First-principles data

| Formula | Space group | Theory | Remark | Result |
|---|---|---|---|---|
| monoclinic AgWF8 | P21/m | r²SCAN+U | - | cell volume V (Z = 2) 272.2 Å³ |
| orthorhombic CsAu2F3 | Immm | r²SCAN+SOC | - | unit cell volume 252.5 Å³; number of atoms in the cell 12; volume per atom 21.04 Å³ |
| YRh3B2 | P6/mmm | DFT-PBE | - | unit cell volume 79.62 Å³; number of atoms in the cell 6; volume per atom 13.27 Å³ |
| orthorhombic europium manganite | Pnma | revPBE | - | unit cell volume 233.2 Å³; number of atoms in the cell 20 |
| tetragonal Cs2AgCl4 | P4/mmm | HSEsol | - | cell volume (Z = 1) 262.1 Å³ |
| RaLu2O4 | Cmcm | PBE0 | - | unit cell volume (28 atoms) 436.0 Å³ |
| tetragonal ScMgRh2 | P4/mmm | DFT-r2SCAN | - | volume of the unit cell 62.44 Å³; number of formula units Z 1 |
| monoclinic KBeBr2Cl | C2/m | r²SCAN+rVV10 | - | volume of the conventional unit cell (Z = 4) 552.8 Å³ |
| monoclinic Ca2AgMg | P21/m | DFT-r2SCAN | - | unit cell volume 232.9 Å³; number of atoms in the cell 8 |
| demicheleite-(Br) (BiSBr) | Pnma | OFR2 | - | conventional cell volume (12 atoms) 327.8 Å³; volume per atom 27.32 Å³ |
| rhombohedral potassium hexafluorophosphate | R-3 | MS-B86bl | doubtful | unit cell volume (hexagonal axes) 373.2 Å³; number of formula units Z 3 |
| KSnTa2O6 | Fm-3m | DFT-r2SCAN | - | conventional cell volume 519.1 Å³; number of formula units Z 4; volume per atom 12.98 Å³ |
| triclinic RbFeF3 | P-1 | r²SCAN+U | - | unit cell volume (Z = 4) 308.8 Å³ |
| tetragonal Ti2Cu5Pd | I4/mmm | PET-OMat-S (machine-learned potential) | - | conventional cell volume 218.4 Å³; number of atoms in the cell 16 |
| hexagonal IrPd5 | P-6m2 | PET-MAD-S 1.6 (machine-learned potential) | - | unit cell volume (Z = 1) 88.87 Å³ |
| Rb2LaYTe4 | P2/m | SevenNet-0 (machine-learned potential) | - | unit-cell volume 319.7 Å³; number of formula units Z 1 |